DFT results

When PtSeTe/WTe2 bilayer is calculated with r²SCAN+rVV10 with HSE06 band edges, the CBO (PtSeTe relative to WTe2) is -0.0377 eV.

When ZrNCl/GaS bilayer is calculated with r²SCAN+rVV10 with HSE06 band edges, the CBO (ZrNCl relative to GaS) is -1.02 eV.

When MoSTe/GaGeTe bilayer is calculated with r²SCAN+rVV10 with HSE06 band edges, the CBO (MoSTe relative to GaGeTe) is 0.456 eV.

We ran r²SCAN+rVV10 with HSE06 band edges on In2Se3-tet on PtS2 and found that its CBO (In2Se3-tet relative to PtS2) is 0.248 eV.

When MoTeS/HfS2 bilayer is calculated with r²SCAN+rVV10 with HSE06 band edges, the CBO (MoTeS relative to HfS2) is 0.112 eV.

When HfS2/PtS2 bilayer is calculated with r²SCAN+rVV10 with HSE06 band edges, the CBO (HfS2 relative to PtS2) is -0.580 eV.

When SnSe2/ZrSe2 bilayer is calculated with r²SCAN+rVV10 with HSE06 band edges, the CBO (SnSe2 relative to ZrSe2) is -0.148 eV.

When Mo0.75W0.25Se2 on GaTe is calculated with r²SCAN+rVV10 with HSE06 band edges, the CBO (Mo0.75W0.25Se2 relative to GaTe) is -0.199 eV.

We ran r²SCAN+rVV10 with HSE06 band edges on BiOCl/In2Se3-tet bilayer and found that its CBO (BiOCl relative to In2Se3-tet) is -0.686 eV.

When WTeS on Cu2WS4 is calculated with r²SCAN+rVV10 with HSE06 band edges, the CBO (WTeS relative to Cu2WS4) is -0.538 eV.

We ran r²SCAN+rVV10 with HSE06 band edges on BiOCl/BiClTe bilayer and found that its CBO (BiOCl relative to BiClTe) is -0.253 eV.

When In2Se3-tet/Mo0.5W0.5Te2 bilayer is calculated with r²SCAN+rVV10 with HSE06 band edges, the CBO (In2Se3-tet relative to Mo0.5W0.5Te2) is -0.331 eV.

We ran r²SCAN+rVV10 with HSE06 band edges on Cu2WS4/HfNI bilayer and found that its CBO (Cu2WS4 relative to HfNI) is -0.0154 eV.

We ran r²SCAN+rVV10 with HSE06 band edges on In2Se3-tet/HfNI bilayer and found that its CBO (In2Se3-tet relative to HfNI) is -0.112 eV.

When MoSi2N4/MoS2 bilayer is calculated with r²SCAN+rVV10 with HSE06 band edges, the CBO (MoSi2N4 relative to MoS2) is 0.585 eV.

When WSeS/Mo0.75W0.25Se2 bilayer is calculated with r²SCAN+rVV10 with HSE06 band edges, the CBO (WSeS relative to Mo0.75W0.25Se2) is -0.230 eV.

We ran r²SCAN+rVV10 with HSE06 band edges on Bi2Te3/MoTe2 bilayer (remark: unreliable, as it has next to no gap) and found that its CBO (Bi2Te3 relative to MoTe2) is -1.25 eV.

When MoS2/HfSe2 bilayer is calculated with r²SCAN+rVV10 with HSE06 band edges, the CBO (MoS2 relative to HfSe2) is 0.578 eV.

When ZnPS3/ZrSSe bilayer is calculated with r²SCAN+rVV10 with HSE06 band edges, the CBO (ZnPS3 relative to ZrSSe) is 1.606 eV.

When MgI2 on GeH is calculated with r²SCAN+rVV10 with HSE06 band edges, the CBO (MgI2 relative to GeH) is 0.672 eV.

When MoSeTe/WTeSe bilayer is calculated with r²SCAN+rVV10 with HSE06 band edges, the CBO (MoSeTe relative to WTeSe) is 0.448 eV.

We ran r²SCAN+rVV10 with HSE06 band edges on Mo0.25W0.75Se2 on SnSe2 and found that its CBO (Mo0.25W0.75Se2 relative to SnSe2) is 1.428 eV.